MoMnO₄ in I4₁/a, tetragonal by r2SCAN+U → volume of the conventional unit cell 275.3 Å³, number of formula units Z 4
Na6CdSn2 in C2/m by r2SCAN → volume of the conventional unit cell (Z = 2) 524.3 Å³